Simulation summary

The (110) surface of Ti4GeSb2 (I4/mcm) was studied in RPBE, where its energy of nitrogen adsorption with the revised Perdew–Burke–Ernzerhof (RPBE) functional equals -2.06 eV.